Computed values

## Sc2Pt3Si2 (space group Pbam)
HSE06 + SOC results
undoped conductivity over relaxation time (300 K): 52 ×10¹⁸ per Ω m s
undoped conductivity over relaxation time (600 K): 54 ×10¹⁸ per Ω m s
undoped conductivity over relaxation time (900 K): 56 ×10¹⁸ per Ω m s

## Ag2InGaTe4 (space group I-4)
HSE06 + SOC results
undoped conductivity over relaxation time (a, 600 K): 0.00031 ×10¹⁸ per Ω m s
undoped conductivity over relaxation time (a, 900 K): 0.012 ×10¹⁸ per Ω m s
undoped conductivity over relaxation time (c, 600 K): 0.00032 ×10¹⁸ per Ω m s
undoped conductivity over relaxation time (c, 900 K): 0.012 ×10¹⁸ per Ω m s

## CuGa2AsTe2 (space group I-4m2)
HSE06 + SOC results
undoped conductivity over relaxation time (a, 600 K): 0.0014 ×10¹⁸ per Ω m s
undoped conductivity over relaxation time (a, 900 K): 0.041 ×10¹⁸ per Ω m s
undoped conductivity over relaxation time (c, 600 K): 0.0012 ×10¹⁸ per Ω m s
undoped conductivity over relaxation time (c, 900 K): 0.033 ×10¹⁸ per Ω m s

## chalcopyrite ZnGeP2 (space group I-42d)
HSE06 + SOC results
undoped conductivity over relaxation time (a, 900 K): 8.5e-05 ×10¹⁸ per Ω m s
undoped conductivity over relaxation time (c, 900 K): 0.00010 ×10¹⁸ per Ω m s

## K2PdAs2 (space group Cmcm)
HSE06 + SOC results
undoped conductivity over relaxation time (a, 900 K): 0.0041 ×10¹⁸ per Ω m s
undoped conductivity over relaxation time (b, 900 K): 0.00046 ×10¹⁸ per Ω m s
undoped conductivity over relaxation time (c, 900 K): 0.0035 ×10¹⁸ per Ω m s

## Th2AlH4 (space group I4/mcm)
r2SCAN + SOC results
remark: The undoped crystal's own electrons and holes change the coefficient by 10 μV/K or more up to 10²¹ per cm³ at 300 K, up to 10²¹ at 600 K and up to 10²¹ at 900 K, and the second set's often at heavier doping and lower temperature too. Those values hang on the overlap, and on giving electrons and holes the same relaxation time. r2SCAN can close a real gap. HSE06 gives these bands no gap
undoped conductivity over relaxation time (300 K): 210 ×10¹⁸ per Ω m s
undoped conductivity over relaxation time (600 K): 210 ×10¹⁸ per Ω m s
undoped conductivity over relaxation time (900 K): 210 ×10¹⁸ per Ω m s

## Bi2MgTe4 (space group R-3m)
HSE06 + SOC results
undoped conductivity over relaxation time (300 K): 0.028 ×10¹⁸ per Ω m s
undoped conductivity over relaxation time (600 K): 0.36 ×10¹⁸ per Ω m s
undoped conductivity over relaxation time (900 K): 1.1 ×10¹⁸ per Ω m s

## IrP2 (space group P2_1/c)
HSE06 + SOC results
undoped conductivity over relaxation time (600 K): 7.1e-05 ×10¹⁸ per Ω m s
undoped conductivity over relaxation time (900 K): 0.0062 ×10¹⁸ per Ω m s

## pyrite-type OsS2 (space group Pa-3)
HSE06 + SOC results
undoped conductivity over relaxation time (600 K): 0.018 ×10¹⁸ per Ω m s
undoped conductivity over relaxation time (900 K): 0.28 ×10¹⁸ per Ω m s

## Sr4N2S (space group Cmcm)
HSE06 + SOC results
undoped conductivity over relaxation time (900 K): 0.0018 ×10¹⁸ per Ω m s

## Sc3InS6 (space group R3)
r2SCAN + SOC results
undoped conductivity over relaxation time (a, 900 K): 0.00020 ×10¹⁸ per Ω m s
undoped conductivity over relaxation time (c, 900 K): 0.00015 ×10¹⁸ per Ω m s

## ordered Hg0.5Cd0.5Te (space group Cm)
r2SCAN + SOC results
remark: The undoped crystal's own electrons and holes change the coefficient by 10 μV/K or more up to 10¹⁸ per cm³ at 300 K, up to 10¹⁹ at 600 K and up to 10¹⁹ at 900 K, and the second set's often at heavier doping and lower temperature too. Those values, of which some even have their sign reversed, hang on the gap, and on giving electrons and holes the same relaxation time. r2SCAN usually makes a gap too narrow. HSE06 gives these bands a gap of 0.46 eV
undoped conductivity over relaxation time (300 K): 0.13 ×10¹⁸ per Ω m s
undoped conductivity over relaxation time (600 K): 0.62 ×10¹⁸ per Ω m s
undoped conductivity over relaxation time (900 K): 1.4 ×10¹⁸ per Ω m s

## Ge5Si11 (space group P1)
HSE06 + SOC results
undoped conductivity over relaxation time (best conducting, 600 K): 0.00044 ×10¹⁸ per Ω m s
undoped conductivity over relaxation time (best conducting, 900 K): 0.024 ×10¹⁸ per Ω m s
undoped conductivity over relaxation time (second, 600 K): 0.00038 ×10¹⁸ per Ω m s
undoped conductivity over relaxation time (second, 900 K): 0.022 ×10¹⁸ per Ω m s
undoped conductivity over relaxation time (third, 600 K): 0.00038 ×10¹⁸ per Ω m s
undoped conductivity over relaxation time (third, 900 K): 0.021 ×10¹⁸ per Ω m s

## Sr3Al2MoO9 (space group P-3m1)
r2SCAN + SOC results
undoped conductivity over relaxation time (a, 900 K): 0.00069 ×10¹⁸ per Ω m s
undoped conductivity over relaxation time (c, 900 K): 0.00017 ×10¹⁸ per Ω m s

## Ca2AgTaO6 (space group P2_1/m)
r2SCAN + SOC results
remark: The undoped crystal's own electrons and holes change the coefficient by 10 μV/K or more up to 10¹⁸ per cm³ at 600 K and up to 10¹⁹ at 900 K, and the second set's often at heavier doping and lower temperature too. Those values, of which some even have their sign reversed, hang on the gap, and on giving electrons and holes the same relaxation time. r2SCAN usually makes a gap too narrow. HSE06 gives these bands a gap of 1.67 eV
undoped conductivity over relaxation time (best conducting, 600 K): 0.0052 ×10¹⁸ per Ω m s
undoped conductivity over relaxation time (best conducting, 900 K): 0.13 ×10¹⁸ per Ω m s
undoped conductivity over relaxation time (second, 600 K): 0.0043 ×10¹⁸ per Ω m s
undoped conductivity over relaxation time (second, 900 K): 0.11 ×10¹⁸ per Ω m s
undoped conductivity over relaxation time (third, 600 K): 0.0028 ×10¹⁸ per Ω m s
undoped conductivity over relaxation time (third, 900 K): 0.064 ×10¹⁸ per Ω m s

## NbSb2 (space group C2/m)
r2SCAN + SOC results
remark: The undoped crystal's own electrons and holes change the coefficient by 10 μV/K or more up to 10²⁰ per cm³ at 300 K, up to 10²¹ at 600 K and up to 10²¹ at 900 K, and the second set's often at heavier doping and lower temperature too. Those values, of which some even have their sign reversed, hang on the overlap, and on giving electrons and holes the same relaxation time. HSE06 gives these bands no gap
undoped conductivity over relaxation time (300 K): 26 ×10¹⁸ per Ω m s
undoped conductivity over relaxation time (600 K): 32 ×10¹⁸ per Ω m s
undoped conductivity over relaxation time (900 K): 39 ×10¹⁸ per Ω m s

## Ba2Mg2Sb3 (space group C2/m)
HSE06 + SOC results
undoped conductivity over relaxation time (600 K): 0.011 ×10¹⁸ per Ω m s
undoped conductivity over relaxation time (900 K): 0.15 ×10¹⁸ per Ω m s

## Zn2SnSiP4 (space group I-4)
HSE06 + SOC results
undoped conductivity over relaxation time (a, 900 K): 4.3e-05 ×10¹⁸ per Ω m s
undoped conductivity over relaxation time (c, 900 K): 4.8e-05 ×10¹⁸ per Ω m s

## Cu3AsO4 (space group P-43m)
HSE06 + SOC results
undoped conductivity over relaxation time (300 K): 0.0036 ×10¹⁸ per Ω m s
undoped conductivity over relaxation time (600 K): 0.31 ×10¹⁸ per Ω m s

## YZnSn (space group P6_3/mmc)
HSE06 + SOC results
undoped conductivity over relaxation time (300 K): 110 ×10¹⁸ per Ω m s
undoped conductivity over relaxation time (600 K): 110 ×10¹⁸ per Ω m s
undoped conductivity over relaxation time (900 K): 110 ×10¹⁸ per Ω m s

## NbSe2Cl2 (space group P-1)
r2SCAN + SOC results
remark: The undoped crystal's own electrons and holes change the coefficient by 10 μV/K or more up to 10¹⁸ per cm³ at 900 K, and the second set's often at heavier doping and lower temperature too. Those values hang on the gap, and on giving electrons and holes the same relaxation time. r2SCAN usually makes a gap too narrow. HSE06 gives these bands a gap of 1.87 eV
undoped conductivity over relaxation time (600 K): 0.00016 ×10¹⁸ per Ω m s
undoped conductivity over relaxation time (900 K): 0.010 ×10¹⁸ per Ω m s

## Ba4Bi3SbO12 (space group C2/m)
r2SCAN + SOC results
remark: The undoped crystal's own electrons and holes change the coefficient by 10 μV/K or more up to 10¹⁸ per cm³ at 900 K, and the second set's often at heavier doping and lower temperature too. Those values hang on the gap, and on giving electrons and holes the same relaxation time. r2SCAN usually makes a gap too narrow. HSE06 gives these bands a gap of 1.33 eV
undoped conductivity over relaxation time (best conducting, 600 K): 0.0020 ×10¹⁸ per Ω m s
undoped conductivity over relaxation time (best conducting, 900 K): 0.063 ×10¹⁸ per Ω m s
undoped conductivity over relaxation time (second, 600 K): 0.0018 ×10¹⁸ per Ω m s
undoped conductivity over relaxation time (second, 900 K): 0.058 ×10¹⁸ per Ω m s
undoped conductivity over relaxation time (third, 600 K): 0.0014 ×10¹⁸ per Ω m s
undoped conductivity over relaxation time (third, 900 K): 0.047 ×10¹⁸ per Ω m s

## MgP2 (space group P4_32_12)
r2SCAN + SOC results
undoped conductivity over relaxation time (a, 900 K): 0.00043 ×10¹⁸ per Ω m s
undoped conductivity over relaxation time (c, 900 K): 0.00036 ×10¹⁸ per Ω m s

## NbRhSi (space group Pnma)
r2SCAN + SOC results
remark: The undoped crystal's own electrons and holes change the coefficient by 10 μV/K or more up to 10²¹ per cm³ at 300 K, up to 10²¹ at 600 K and up to 10²¹ at 900 K, and the second set's often at heavier doping and lower temperature too. Those values hang on the overlap, and on giving electrons and holes the same relaxation time. HSE06 gives these bands no gap
undoped conductivity over relaxation time (a, 300 K): 52 ×10¹⁸ per Ω m s
undoped conductivity over relaxation time (a, 600 K): 54 ×10¹⁸ per Ω m s
undoped conductivity over relaxation time (a, 900 K): 57 ×10¹⁸ per Ω m s
undoped conductivity over relaxation time (b, 300 K): 73 ×10¹⁸ per Ω m s
undoped conductivity over relaxation time (b, 600 K): 76 ×10¹⁸ per Ω m s
undoped conductivity over relaxation time (b, 900 K): 82 ×10¹⁸ per Ω m s